Computed values

Task: estimate the r²SCAN result for Ni9H (space group I4/mmm).
Answer: volume of the unit cell (Z = 2) 193.6 Å³ and volume per atom 9.680 Å³

Task: estimate the RPBE result for Mn3GaN (space group Pm-3m).
Answer: unit cell volume (5 atoms) 54.85 Å³

Q: What does r2SCAN+rVV10 give for MgHgSe2 (space group Pmn21)?
A: The unit cell volume is 219.4 Å³, the number of formula units Z is 2 and the volume per atom is 27.43 Å³.

Q: What does GGA-PBEsol give for HfSiO4 (space group I-4m2)?
A: The volume of the unit cell is 135.3 Å³ and the number of formula units Z is 2.

Task: estimate the LDA result for SiC (space group P42/mnm).
Answer: unit cell volume 84.98 Å³ and number of formula units Z 4

Q: What does vdW-DF3-opt1 give for PtAu2 (space group P-3m1)?
A: The unit cell volume (Z = 1) is 49.50 Å³ and the volume per atom is 16.50 Å³.

Task: estimate the r²SCAN result for AgUO2(BO3) (space group Pbcm).
Answer: volume of the unit cell (Z = 4) 431.4 Å³

Q: What does r2SCAN+rVV10 give for ZnAl2Te4 (space group C2/m)?
A: The unit cell volume is 883.4 Å³, the number of formula units Z is 4 and the volume per atom is 31.55 Å³.

Task: estimate the GGA-PBEsol result for PrFeS3 (space group Pm-3m).
Answer: cell volume V 89.90 Å³ and number of formula units Z 1

Task: estimate the r²SCAN result for PbLa2O4 (space group Fd-3m).
Answer: volume of the conventional unit cell 1105 Å³ and number of formula units Z 8

Task: estimate the r2SCAN+U result for K6Mn7Sb3O18 (space group P1).
Answer: volume of the conventional unit cell (34 atoms) 477.4 Å³

Task: estimate the r2SCAN+rVV10 result for Ca5HO4 (space group I4/m).
Answer: unit cell volume (20 atoms) 277.6 Å³